With DFT (r2SCAN), we obtain for the (111) surface of ThMnNi4 (F-43m) (remark: on the second side of (111), next to Mn, Ni and Th) a r2SCAN activation energy for dissociation of adsorbed N2 of 1.27 eV and an energy of dissociatively adsorbed N2 with adjacent fragments, using the r²SCAN functional of -2.08 eV.